{"formula": "MgBaAsF", "sg": "P4/nmm", "case": "T = 600 K", "xc": "DFT (r2SCAN)", "frequency below which heat is carried (50%) [cm-1]": 55, "frequency below which heat is carried (90%) [cm-1]": 232}
{"formula": "CaIrB2O6", "sg": "R-3", "case": "T = 300 K", "xc": "DFT (r2SCAN)", "frequency below which heat is carried (50%) [cm-1]": 77, "frequency below which heat is carried (90%) [cm-1]": 180}
{"formula": "SrMn4O8", "sg": "C2/m", "case": "at 600 K", "xc": "r2SCAN+U", "frequency below which heat is carried (50%) [cm-1]": 127, "frequency below which heat is carried (90%) [cm-1]": 353}
{"formula": "ScYO3", "sg": "Ibca", "case": "T = 600 K", "xc": "DFT (r2SCAN)", "frequency below which heat is carried (50%) [cm-1]": 68, "frequency below which heat is carried (90%) [cm-1]": 163}
{"formula": "Co2Ge", "sg": "Pnma", "case": "at 300 K", "xc": "DFT (r2SCAN)", "frequency below which heat is carried (50%) [cm-1]": 83, "frequency below which heat is carried (90%) [cm-1]": 212}
{"formula": "HfBa4S6", "sg": "R-3c", "case": "T = 300 K", "xc": "r2SCAN+rVV10", "frequency below which heat is carried (50%) [cm-1]": 33, "frequency below which heat is carried (90%) [cm-1]": 94}
{"formula": "Cr2PdO6", "sg": "Pnnm", "case": "T = 300 K", "xc": "r2SCAN+U", "frequency below which heat is carried (50%) [cm-1]": 87, "frequency below which heat is carried (90%) [cm-1]": 217}
{"formula": "VZrO4", "sg": "C2/m", "case": "T = 300 K", "xc": "r2SCAN+U", "frequency below which heat is carried (50%) [cm-1]": 66, "frequency below which heat is carried (90%) [cm-1]": 278}